DFT results

| formula | space group | case | experiment | method | remark | result |
|---|---|---|---|---|---|---|
| CaRh6Sn6 | Immm | - | - | r2SCAN | - | stiffness matrix element C$_{44}$ 67.2 GPa; stiffness matrix element C$_{55}$ 81.3 GPa; stiffness matrix element C$_{66}$ 63.2 GPa |
| thallium manganese chromium selenide Tl$_{3}$MnCr$_{3}$Se$_{8}$ | #166 | - | - | r2SCAN | - | average Bader charge of Tl 0.59 e; average Bader charge of Mn 1.19 e; average Bader charge of Cr 1.27 e; average Bader charge of Se -0.84 e |
| Ca2ScGaS5 | Cmc21 | - | - | r2SCAN | signs depend on the cell's orientation | EO coefficient r42 -1.32 pm/V; EO coefficient r13 1.20 pm/V; EO coefficient r51 0.98 pm/V; EO coefficient r23 -0.46 pm/V; EO coefficient r33 -0.04 pm/V |
| La$_{8}$Sb$_{3}$As$_{2}$S$_{3}$ | #12 | +1% uniaxial strain along [001], other dimensions held | - | PBEsol | - | electronic density of states near the Fermi level (within about 0.4 eV) 0.386 states/eV per atom; energy relative to the unstrained structure 1.042 meV atom⁻¹; σ (uniaxial, tension positive) 1.149 GPa |
| potassium gadolinium copper fluoride KGdCu$_{2}$F$_{8}$ | #97 | - | - | r2SCAN | - | magnetic moment per atom 0.0 Bohr magnetons per atom |
| Cu$_{2}$HgGeSe$_{2}$S$_{2}$ | #42 | hole transport | - | r²SCAN with spin–orbit coupling | The undoped crystal's own electrons and holes change the coefficient by 10 μV/K or more up to 10¹⁸ per cm³ at 300 K, up to 10¹⁹ at 600 K and up to 10²⁰ at 900 K, and the second set's often at heavier doping and lower temperature too. Those values, of which some even have their sign reversed, hang on the gap, and on giving electrons and holes the same relaxation time. r2SCAN usually makes a gap too narrow. HSE06 gives these bands a gap of 0.81 eV | thermoelectric power (TEP) at 600 K with doping of 1e+18 per cubic centimetre -97 μV/K; thermoelectric power (TEP) at 600 K with doping of 1e+19 per cubic centimetre 202 μV/K; thermoelectric power (TEP) at 600 K with doping of 1e+20 per cubic centimetre 296 μV/K; thermoelectric power (TEP) at 600 K with doping of 1e+21 per cubic centimetre 133 μV/K |
| strontium niobium oxide Sr$_{4}$Nb$_{5}$O$_{15}$ | #12 | - | - | r2SCAN | - | calculated band gap 0.0 eV |
| LaMn2GeSi | I4mm | +1.5% biaxial strain in the (001) plane | - | PET-OMat-S (machine-learned potential) | - | energy relative to the unstrained structure 3.325 meV atom⁻¹; mean in-plane stress σ$_{∥}$ (positive = tensile) 1.851 GPa |
| epsilon-indium monoselenide | - | -3% uniaxial strain along [0001] | - | rev-vdW-DF2 | - | lowest Γ-point phonon frequency excluding acoustic modes (imaginary reported as negative) 21.05 cm-1 |
| lanthanum platinum zinc germanide La$_{2}$PtZn$_{3}$Ge$_{4}$ | #115 | - | - | r2SCAN | - | ρ × λ (worst axis) 54.7 ×10⁻¹⁶ Ω m² |
| ZrAgAu | Imm2 | - | - | r2SCAN | - | ρ × λ (worst axis) 23.9 ×10⁻¹⁶ Ω m² |
| Mg$_{6}$Ag$_{3}$Ga intermetallic | #11 | - | - | r2SCAN | - | ρ × λ (worst axis) 16.2 ×10⁻¹⁶ Ω m² |
| zinc indium sulfide Zn$_{5}$In$_{2}$S$_{8}$ | #119 | at 600 K | - | r2SCAN | - | κ$_{lat}$ 4.4 W/m·K; k$_{L}$ (no isotope scattering) 4.5 W/m·K; lattice thermal conductivity at a crystallite size of 100 nm 2.5 W/m·K; thermal diffusivity due to phonons 2.4 mm²/s; C$_{V}$ per unit volume 1.87 MJ/(m³ K); anharmonic phonon linewidth as a percentage of phonon frequency (weighted by heat capacity) 3.7 |
| Mg3CdPo4 | P-43m | temperature: 300 | - | Boltzmann equation in r²SCAN+rVV10 | - | directionally averaged lattice thermal conductivity κ$_{L}$ at room temperature from the r2SCAN phonon BTE 3.43 W/m·K; smallest eigenvalue of the κ$_{L}$ tensor at room temperature (r2SCAN-BTE) 3.43 W/m·K; lattice thermal conductivity anisotropy ratio κ$_{max}$/κ$_{min}$ at room temperature (BTE, r2SCAN) 1.00; mean fractional phonon linewidth ⟨Γ/ω⟩ at room temperature from vdW-corrected r²SCAN 1.9 %; coherence fraction κ$_{C}$/(κ$_{P}$ + κ$_{C}$) at room temperature from r2SCAN BTE calculations 2.41 % |
| Sc5Te4Se4 | C2/m | (11-1) surface | - | r²SCAN+rVV10 | - | surface energy 0.6 J/m² |
| selenium monosulfide | #5 | - | SeS (phase not stated): density 3.29 g/cm³ | r²SCAN+rVV10 | - | formation energy relative to the convex hull 46 meV atom⁻¹; E$_{coh}$ per atom 2.84 eV per atom; theoretical density 3.40 g/cc |